DFT results

When SiH2Br2 (Fdd2) is calculated with r2SCAN+rVV10, the E_form is -0.46 eV per atom.
When GaP(110) with a Hf3Te2(001) overlayer is calculated with r2SCAN+rVV10 with HSE06 band edges (remark: this method failed a lab check: a barrier's change between two metals on one substrate), the Schottky barrier to the conduction band is 1.08 eV and the Schottky barrier to the valence band is 1.13 eV.
We ran r2SCAN+rVV10 on BaZnBiAs (I4/mmm) and found that its calculated VBM–CBM gap is 0.00 eV.
When Fr4O5Te (I4) is calculated with r2SCAN+rVV10, the E_hull is 0.0 meV per atom, the crystal density is 7.45 g/cm³ and the spin-orbit-corrected formation energy per atom is -1.544 eV per atom.